Computed values

DFT (r2SCAN) predicts that Sc8In (No. 139) has a DOS at E_F of 1.04 per eV per atom.
DFT (r2SCAN) predicts that FeSn (No. 123) has a mass density of 8.76 g/cm³, an energy above the convex hull of competing phases of 457 meV atom⁻¹, a cohesion energy of 3.51 eV/atom and a N(E_F) of 0.41 per eV per atom.
r²SCAN+rVV10 predicts that Na3LaS3 (No. 148) has a distance to the convex hull of 64 meV atom⁻¹, a cohesion energy of 4.11 eV/atom and a mass density of 2.83 g/cm³.
r²SCAN + spin-orbit coupling predicts that C16H16Cl2N2O3 (P-1) has a SOC-induced valence-band spin splitting of 0.00 meV, a valence-band spin-splitting strength α_v of 0.00 eV Å, a conduction-band spin splitting of 0.00 meV and a spin-splitting parameter α of the conduction band of 0.00 eV Å.